Computed values

Calculations on Ba₂FeSbS₅ (space group Pnma, no. 62) with r2SCAN+rVV10 and PBEsol+U yield an electronic contribution to the dielectric constant of 7.33, an ionic permittivity of 6.13, a refractive index of 2.71, a refractive index anisotropy (Δn) of 0.029, a sub-bandgap reflectance of 0.212 and an electronic polarizability αe of 38.6 Å³ per formula unit. With DFT-r2SCAN, we obtain for Ra₂LuRuO₆ (space group Fm-3m, no. 225) a VB1–VB2 splitting in the spin channel of the VBM of 0.00 eV. Calculations on AlₓGa₁₋ₓN (x = 0.125)/AlN on a (0001) AlN substrate with HSE06 with spin–orbit coupling yield a ΔEc (AlN relative to Al₀.₁₂₅Ga₀.₈₇₅N) of 1.274 eV, a calculated band gap Eg of Al₀.₁₂₅Ga₀.₈₇₅N of 3.584 eV and a calculated band gap Eg of AlN of 5.636 eV. Calculations on Cs₂LiSmBr₆ (space group Fm-3m, no. 225) with r2SCAN+rVV10 (remark: 4f levels left out) yield an E_hull of 0.0 meV/atom and a crystallographic density Dx of 4.44 g/cc. With HSE06 with spin–orbit coupling, we obtain for Zn₀.₇₅Cd₀.₂₅S₀.₈₁₂₅Te₀.₁₈₇₅/Zn₀.₁₂₅Cd₀.₃₇₅Mg₀.₅S₀.₄₃₇₅Se₀.₅₆₂₅ on a (001) GaAs substrate a ΔEc (Zn₀.₁₂₅Cd₀.₃₇₅Mg₀.₅S₀.₄₃₇₅Se₀.₅₆₂₅ relative to Zn₀.₇₅Cd₀.₂₅S₀.₈₁₂₅Te₀.₁₈₇₅) of 0.0222 eV, a ΔEv (Zn₀.₇₅Cd₀.₂₅S₀.₈₁₂₅Te₀.₁₈₇₅ relative to Zn₀.₁₂₅Cd₀.₃₇₅Mg₀.₅S₀.₄₃₇₅Se₀.₅₆₂₅) of 0.481 eV, a calculated band gap Eg of Zn₀.₇₅Cd₀.₂₅S₀.₈₁₂₅Te₀.₁₈₇₅ of 2.12 eV and a calculated band gap Eg of Zn₀.₁₂₅Cd₀.₃₇₅Mg₀.₅S₀.₄₃₇₅Se₀.₅₆₂₅ of 2.62 eV. Calculations on rock-salt CaO (space group Fm-3m) with DFT-PBEsol yield an electronic contribution to the dielectric constant of 3.86. In the lab, it shows an electronic permittivity of 3.4 (from n squared). Calculations on TmPtSi (space group Pnma, no. 62) with DFT-r2SCAN yield a plasma frequency ωp of 4.24 eV, a Fermi-surface rms average of vF of 5.74 ×10⁵ m/s, a bulk resistivity × electron mean free path of 16.6 ×10⁻¹⁶ Ω m², a minimum plasma energy ħω_p of 3.48 eV, a ħω_p (max) of 5.24 eV and a resistivity × MFP along the best axis of 10.5 ×10⁻¹⁶ Ω m². With r2SCAN with spin–orbit coupling, we obtain for CB electrons in langasite-type Ba₃Ga₂Ge₄O₁₄ a maximum power factor per unit relaxation time (PF/τ) at 300 K of 2.5 ×10¹⁰ W/(m K² s), a maximum power factor per unit relaxation time (PF/τ) at 600 K of 6.9 ×10¹⁰ W/(m K² s) and a maximum power factor per unit relaxation time (PF/τ) at 900 K of 13 ×10¹⁰ W/(m K² s). With r2SCAN+rVV10, we obtain for Pd₃P₂Se₆S₂ (space group P-3m1, no. 164) an elastic constant C11 of 29.5 GPa, an elastic constant C12 of 11.8 GPa, an elastic constant C13 of 13.8 GPa, an elastic constant C33 of 27.7 GPa, an elastic constant C44 of 14.0 GPa and an elastic constant C14 of 1.7 GPa. With DFT-r2SCAN, we obtain for Y₂Cu₂O₅ (space group C2/m, no. 12) (T/K = 300) a cutoff frequency for 50% of the phonon heat transport of 71 cm⁻¹ and a cutoff frequency for 90% of the phonon heat transport of 320 cm⁻¹. With r2SCAN+rVV10, we obtain for orthorhombic PtSi(100) deposited on rhombohedral LaAlO₃(01-12) a shortest nearest-neighbor distance across the interface of 1.61 Å. With r2SCAN+U, we obtain for Mg₁₄CoVO₁₆ (space group Pmmm, no. 47) (T/K = 300) a lattice thermal conductivity κL of an individual 100 nm crystallite along the a axis of 16 W/m·K, a grain-interior phonon thermal conductivity parallel to b at 100 nm grain size of 13 W/m·K and an intragrain lattice thermal conductivity along c for a grain size of 100 nm of 14 W/m·K. Calculations on Sr₂PdF₆ (space group Cmce, no. 64) with r2SCAN shifted to the HSE06 gap yield a refractive index na at 589 nm of 1.58, a refractive index along the b axis at 589 nm of 1.54 and an index of refraction for c-polarized light (589 nm) of 1.54. Calculations on MnFeV₃O₁₀ (space group C2/m, no. 12) with PBE+U yield an a-axis length of 20.51 Å, a unit-cell parameter b of 3.614 Å, a lattice constant c of 10.05 Å and a β (conventional cell) of 97.90 degrees. With DFT-r2SCAN, we obtain for SrCaHf₂O₆ (space group Pmc2₁, no. 26) an elastic constant C44 of 106 GPa, an elastic constant C55 of 101 GPa and an elastic constant C66 of 91.6 GPa. With r2SCAN+rVV10 shifted to the HSE06 gap, we obtain for LiPuCl6 (space group P-31m) a n∞ of 1.97, an electronic contribution to the dielectric constant of 3.89, a real part of the complex refractive index at 589 nm of 2.20, a birefringence in the long-wavelength limit of 0.123, a birefringence (λ = 589 nm) of 0.314 and a direct absorption onset at α = 1 μm⁻¹ of 2.25 eV.